## PaN2 (space group P21/c)
r2SCAN results
density ρ: 10.61 g cm⁻³
cohesive energy per atom: 6.92 eV atom⁻¹